{"compound": "trigonal In3AlGa2P3Sb3", "space_group": "P31m, #157", "method": "PBEsol", "elastic constant C44 [GPa]": 23.64, "Poisson's ratio (Hill average)": 0.280, "Vickers hardness (empirical estimate) [GPa]": 4.537, "longitudinal speed of sound in a polycrystal [km/s]": 4.452, "transverse speed of sound in a polycrystal [km/s]": 2.460, "elastic Debye temperature [K]": 272.0}
{"compound": "tetragonal Li2BeSiTe4", "space_group": "I-4, #82", "method": "PET-OMat-S (machine-learned potential)", "elastic constant C44 [GPa]": 22.64, "Poisson's ratio (Hill average)": 0.289, "longitudinal speed of sound in a polycrystal [km/s]": 3.473, "transverse speed of sound in a polycrystal [km/s]": 1.892, "elastic Debye temperature [K]": 207.2}